Simulation summary

tetragonal HfZrCu2 (P4mm, tetragonal)
functional: optB88-vdW
unit cell volume: 68.72 Å³
number of formula units Z: 1

tetragonal CsCaIBr2 (P4/mmm, tetragonal)
functional: PBE
unit cell volume (Z = 1): 208.6 Å³

zinc-blende InP (F-43m, cubic)
functional: LDA
unit cell volume: 197.4 Å³
number of atoms in the cell: 8
volume per atom: 24.67 Å³

tetragonal CoPd4Ga5 (P4/mmm, tetragonal)
functional: MACE-MPA-0 (machine-learned potential)
conventional cell volume (Z = 1): 143.4 Å³

tetragonal Zr2PtNiGe2 (P-4m2, tetragonal)
functional: PBE
unit-cell volume (6 atoms): 110.8 Å³

LiLaAg2 (P4/mmm)
functional: PW91
unit cell volume (4 atoms): 94.36 Å³
volume per atom: 23.59 Å³

hexagonal VRuNi (P-6m2, hexagonal)
functional: HSE06
unit cell volume (3 atoms): 36.75 Å³

rhombohedral ScMgNi5 (R-3m, rhombohedral)
functional: r²SCAN
volume of the unit cell (hexagonal axes): 1617 Å³
number of formula units Z: 18